Task: estimate the r²SCAN result for Hg$_{4}$O$_{2}$TeS in #8 (remark: doubtful: two programs disagree under PBEsol).
Answer: conventional unit-cell parameter β 97.84 ° and mean bond length at the Te site for 4-fold coordination 2.931 Å